We ran DFT (LDA) on the Pt-Be compound PtBe2 in No. 70 (compare: mixture) and found that its volume in LDA is 10.02 Å³ per atom and its formation energy in LDA is -0.655 eV per atom.
When sodium gallium iodide (NaGaI4) in No. 31 is calculated with r2SCAN+rVV10, the density is 4.16 g/cm³ and the cohesive energy is 2.51 eV/atom.